Pt9CuSn2 in P4/mmm by r²SCAN → energy width ΔE of the hyperbolic window 0.00 eV, mean imaginary part of the interband dielectric function from 800 to 2500 nm 37
Th5Sn3 in P63/mcm by r²SCAN → energy width ΔE of the hyperbolic window 0.00 eV, mean imaginary part of the interband dielectric function from 800 to 2500 nm 38
Y2CuZn5 in Cmcm by r²SCAN → energy width ΔE of the hyperbolic window 0.00 eV, mean imaginary part of the interband dielectric function from 800 to 2500 nm 55
CuInGa5 in P4/mmm by r²SCAN → energy width ΔE of the hyperbolic window 0.00 eV, mean imaginary part of the interband dielectric function from 800 to 2500 nm 82
Sr3Ag2Ga4 in C2/m by r²SCAN → energy width ΔE of the hyperbolic window 0.00 eV, mean imaginary part of the interband dielectric function from 800 to 2500 nm 34
Y3RhPt2Zn2Sn in Amm2 by r²SCAN → energy width ΔE of the hyperbolic window 0.00 eV, mean imaginary part of the interband dielectric function from 800 to 2500 nm 40
Mg5ZrZn6 in Cmmm by r²SCAN → energy width ΔE of the hyperbolic window 0.00 eV, mean imaginary part of the interband dielectric function from 800 to 2500 nm 57
Mg3Pt4Ga in I4/mmm by r²SCAN → energy width ΔE of the hyperbolic window 0.00 eV, mean imaginary part of the interband dielectric function from 800 to 2500 nm 22
Y6As2P3S in C2/m by r²SCAN → energy width ΔE of the hyperbolic window 0.00 eV, mean imaginary part of the interband dielectric function from 800 to 2500 nm 0.67
PdZn15 in P-6m2 by r²SCAN → energy width ΔE of the hyperbolic window 0.00 eV, mean imaginary part of the interband dielectric function from 800 to 2500 nm 38
CaAu4Zn2Ga in R-3m by r²SCAN → energy width ΔE of the hyperbolic window 0.00 eV, mean imaginary part of the interband dielectric function from 800 to 2500 nm 43
LaPt2GaGe in P4/nmm by r²SCAN → energy width ΔE of the hyperbolic window 0.00 eV, mean imaginary part of the interband dielectric function from 800 to 2500 nm 36